First-principles data

Within r²SCAN+rVV10 with HSE06 band edges, antisite Cu on the La sublattice (CuLa) in hexagonal La₃CuSnSe₇ [P6₃] (in the growth regime where the defect forms most readily) is found to have a formation energy with Fermi level at valence band top (charge -1) of 2.69 eV and a formation energy with Fermi level at valence band top (charge -2) of 3.47 eV.

Within r²SCAN with HSE06 band edges, Ho on Y's site in Sr6YAl(BO3)6 [R-3] (in the growth that favours it most) (remark: further charges may be stable; Its formation energy is below zero at every Fermi level, so either the crystal takes up this defect in bulk, or a competing phase that would limit it isn't listed) is found to have a formation energy with Fermi level at valence band top (charge 0) of -0.55 eV.

An In interstitial (Inᵢ) in monoclinic Sr₂In₂O₅ [C2/m] (in the growth regime where the defect forms most readily) was studied in r²SCAN with HSE06 band edges, where its formation energy with Fermi level at valence band top (charge +3) equals -3.68 eV, its formation energy with Fermi level at valence band top (charge +1) equals 1.90 eV and its formation energy with Fermi level at valence band top (charge 0) equals 4.90 eV.

Within r²SCAN with HSE06 band edges, substitutional K on the Ba site (KBa) in K2NiF4-type Ba₂SnO₄ (in the growth regime where the defect forms most readily) (remark: further charges may be stable) is found to have a formation energy with Fermi level at valence band top (charge +1) of 1.20 eV, a formation energy with Fermi level at valence band top (charge 0) of 1.18 eV and a formation energy with Fermi level at valence band top (charge -1) of 2.06 eV.